Computed values

* KAgHg2Cl8 (space group P-1): r²SCAN+rVV10 EFG tensor eigenvalue Vzz for K -2.64 ×10²¹ V/m², EFG asymmetry parameter η at the K site 0.16, magnitude of CQ(K) 3.84 MHz, highest K NQR frequency 1.93 MHz
* V2Fe3Al3 (space group Immm): r2SCAN EFG tensor eigenvalue Vzz for V 2.93 ×10²¹ V/m², EFG asymmetry parameter η at the V site 0.67, magnitude of CQ(V) 3.68 MHz, highest V NQR frequency 0.752 MHz
* Ta3Ru4Ga (space group P4/mmm): r2SCAN EFG tensor eigenvalue Vzz for Ru 2.02 ×10²¹ V/m², EFG asymmetry parameter η at the Ru site 0.15, magnitude of CQ(Ru) 22.5 MHz, highest Ru NQR frequency 6.72 MHz, EFG tensor eigenvalue Vzz for Ga 0.79 ×10²¹ V/m², EFG asymmetry parameter η at the Ga site 0.00
* Eu2TlIn3 (space group P3m1): r2SCAN EFG tensor eigenvalue Vzz for Tl 9.19 ×10²¹ V/m², EFG asymmetry parameter η at the Tl site 0.00
* ThVO4Cl (space group C2/m): r2SCAN EFG tensor eigenvalue Vzz for Th 9.07 ×10²¹ V/m², EFG asymmetry parameter η at the Th site 0.82, magnitude of CQ(Th) 682 MHz, highest Th NQR frequency 186 MHz, EFG tensor eigenvalue Vzz for V 5.30 ×10²¹ V/m², EFG asymmetry parameter η at the V site 0.14
* Cs3Ag3As2 (space group R-3m): r²SCAN+rVV10 EFG tensor eigenvalue Vzz for Ag -20.7 ×10²¹ V/m², EFG asymmetry parameter η at the Ag site 0.14, EFG tensor eigenvalue Vzz for As 3.36 ×10²¹ V/m², EFG asymmetry parameter η at the As site 0.00, magnitude of CQ(As) 25.3 MHz, highest As NQR frequency 12.6 MHz
* Pd7Ge2Te (space group I4/mmm): r2SCAN EFG tensor eigenvalue Vzz for Ge -0.97 ×10²¹ V/m², EFG asymmetry parameter η at the Ge site 0.00, magnitude of CQ(Ge) 4.60 MHz, highest Ge NQR frequency 0.767 MHz, EFG tensor eigenvalue Vzz for Te 8.80 ×10²¹ V/m², EFG asymmetry parameter η at the Te site 0.00
* NbRh2Au (space group Pmmn): r2SCAN EFG tensor eigenvalue Vzz for Nb -1.62 ×10²¹ V/m², EFG asymmetry parameter η at the Nb site 0.86, magnitude of CQ(Nb) 12.5 MHz, highest Nb NQR frequency 1.95 MHz, EFG tensor eigenvalue Vzz for Rh -3.01 ×10²¹ V/m²
* Au6In (space group P4/mmm): r2SCAN EFG tensor eigenvalue Vzz for In 1.24 ×10²¹ V/m², EFG asymmetry parameter η at the In site 0.00, magnitude of CQ(In) 23.2 MHz, highest In NQR frequency 3.86 MHz
* La2PdAu3 (space group Pmm2): r2SCAN EFG tensor eigenvalue Vzz for Pd 11.1 ×10²¹ V/m², EFG asymmetry parameter η at the Pd site 0.97, magnitude of CQ(Pd) 177 MHz, highest Pd NQR frequency 47.1 MHz
* C8H8BrN3O2S (space group P-1): r²SCAN+rVV10 EFG tensor eigenvalue Vzz for S 22.1 ×10²¹ V/m², EFG asymmetry parameter η at the S site 0.37, magnitude of CQ(S) 37.1 MHz, highest S NQR frequency 18.9 MHz, EFG tensor eigenvalue Vzz for Br 75.2 ×10²¹ V/m², EFG asymmetry parameter η at the Br site 0.07
* LaYPt4In2 (space group P-6m2): r2SCAN EFG tensor eigenvalue Vzz for La -8.83 ×10²¹ V/m², EFG asymmetry parameter η at the La site 0.00, magnitude of CQ(La) 44.0 MHz, highest La NQR frequency 9.42 MHz, EFG tensor eigenvalue Vzz for Y -4.20 ×10²¹ V/m², EFG asymmetry parameter η at the Y site 0.00
* Rh3Pt4Zn2 (space group C2/m): r2SCAN EFG tensor eigenvalue Vzz for Zn -0.49 ×10²¹ V/m², EFG asymmetry parameter η at the Zn site 0.08, magnitude of CQ(Zn) 1.46 MHz, highest Zn NQR frequency 0.436 MHz
* Y2Pt4In3Sn (space group P-4m2): r2SCAN EFG tensor eigenvalue Vzz for Y 7.06 ×10²¹ V/m², EFG asymmetry parameter η at the Y site 0.13, EFG tensor eigenvalue Vzz for Sn -6.08 ×10²¹ V/m², EFG asymmetry parameter η at the Sn site 0.00
* TmAgP2Se6 (space group P-31c): r²SCAN+rVV10 EFG tensor eigenvalue Vzz for Ag -1.60 ×10²¹ V/m², EFG asymmetry parameter η at the Ag site 0.00, EFG tensor eigenvalue Vzz for P -0.024 ×10²¹ V/m², EFG asymmetry parameter η at the P site 0.00, EFG tensor eigenvalue Vzz for Se 44.6 ×10²¹ V/m², EFG asymmetry parameter η at the Se site 0.13
* CaVMnP2 (space group I-4m2): r2SCAN EFG tensor eigenvalue Vzz for P -1.75 ×10²¹ V/m², EFG asymmetry parameter η at the P site 0.50